Calculated properties

Formula; Symmetry; Theory; Density [g/cm³]
Mg2ZnP2; P3m1, trigonal; LAK; 3.16